DFT results

r²SCAN predicts that CaNiAl2 in Cmcm has a cell volume V (Z = 4) of 297.9 Å³. GGA-PBEsol predicts that PdAuO2 in C2/m has a cell volume V of 218.6 Å³ and a number of formula units Z of 4. SCAN predicts that Hf2ZrNbO8 in Pmm2 has a cell volume V (12 atoms) of 130.6 Å³. r2SCAN+rVV10 gives La₄Ir₂Br in R3̄m, no. 166 a cell volume V (hexagonal axes) of 663.4 Å³ and a number of formula units Z of 3. r2SCAN+rVV10 gives BAs in P6₃mc, no. 186 a cell volume V of 163.1 Å³ and a number of formula units Z of 6. r2SCAN+rVV10 gives Sr₄MgAs₈O₂₄I₂ in P3̄, no. 147 a cell volume V of 560.0 Å³, a number of atoms in the cell of 39 and a volume per atom of 14.36 Å³. r²SCAN predicts that Ba₂CaAu in P4mm, no. 99 has a cell volume V (4 atoms) of 166.4 Å³. r2SCAN+rVV10 gives V₂SiS₄ in Pnma, no. 62 a cell volume V (28 atoms) of 510.7 Å³ and a volume per atom of 18.24 Å³. r2SCAN+U+rVV10 predicts that PbMn₃I₈ in R3̄m, no. 166 has a cell volume V (hexagonal axes) of 1310 Å³, a number of atoms in the cell of 36 and a volume per atom of 36.39 Å³. GGA-PBEsol predicts that Y₄C₂SSe in P6̄m2, no. 187 has a cell volume V of 153.0 Å³ and a number of formula units Z of 1. HISS predicts that Rh₂CuAl₃ in P2/m, no. 10 has a cell volume V of 78.54 Å³, a number of formula units Z of 1 and a volume per atom of 13.09 Å³. r2SCAN+rVV10 predicts that LuPSe4 in P-1 has a cell volume V (12 atoms) of 315.1 Å³. r²SCAN predicts that L21 Ru₂CrSi has a cell volume V (Z = 4) of 203.2 Å³. r2SCAN+rVV10 predicts that ZrC5H5Br3 in P-1 has a cell volume V (28 atoms) of 406.0 Å³ and a volume per atom of 14.50 Å³. r2SCANh predicts that K₂CuV₂O₈ in P2₁, no. 4 has a cell volume V of 402.5 Å³ and a number of formula units Z of 2. revPBE gives Ba₄Zr₂SnPbO₁₂ in I4/mmm, no. 139 a cell volume V (40 atoms) of 621.4 Å³ and a volume per atom of 15.54 Å³.